Computed values

Q: What does PBEsol give for SnGe4Se5 (C2/m)?
A: The unit cell volume is 448.2 Å³ and the number of formula units Z is 2.

Task: estimate the vdW-DF2 result for TiWS2Te2 (P3m1).
Answer: unit cell volume (6 atoms) 152.6 Å³

Task: estimate the PET-OMat-S+D3(BJ) (machine-learned potential) result for As4Se3SBr4 (Cm).
Answer: unit cell volume (Z = 2) 625.8 Å³ and volume per atom 26.07 Å³

Q: What does r²SCAN give for Zr8Rh (I4/mmm)?
A: The unit cell volume is 388.9 Å³ and the number of atoms in the cell is 18.